## Ba4Te3O in Pm-3m
r2SCAN meta-GGA results
theoretical density: 4.934 g cm⁻³
mean nearest-neighbour distance: 3.417 angstrom
unit-cell edge length a: 6.834 angstrom
avg. distance from O to its 6 NNs: 3.417 angstrom
avg. distance from Te to its 6 NNs: 3.417 angstrom

## Ni3Rh4Ir2 in C2/m
r2SCAN meta-GGA results
nearest-neighbour Rh–Rh distance: 2.54 angstrom
Ni–Rh nearest-neighbor distance: 2.60 angstrom
Rh–Ir nearest-neighbor distance: 2.63 angstrom

## Sc2ZnAl in P4/mmm, biaxially strained by +1% in the (110) plane
r2SCAN meta-GGA results
theoretical band-gap energy: 0.0 eV

## Bi2Ga2Al2O9 in Pbam
r2SCAN meta-GGA results
bulk modulus B: 110 GPa